With MACE-MPA-0 (machine-learned potential), we obtain for NiO₆Sc₂V [P2₁/c] a unit cell volume of 210.1 Å³ and a number of atoms in the cell of 20.
Calculations on MoN₃W₂ [P6̄m2] with DFT (PBEsol) yield a unit cell volume of 60.37 Å³ and a number of atoms in the cell of 6.
Calculations on B1 FLi with DFT (PBEsol) yield a unit cell volume (Z = 4) of 64.37 Å³.
Calculations on SrCaAg2 [P4/mmm] with DFT (PBEsol) yield a unit cell volume of 104.5 Å³, a number of formula units Z of 1 and a volume per atom of 26.12 Å³.